Formula; Symmetry; Theory; Unit cell volume (hexagonal axes) [Å³]; Number of formula units Z
rhombohedral Al3BAs4; R3m; PET-OMAD-S (machine-learned potential); 494.3; 3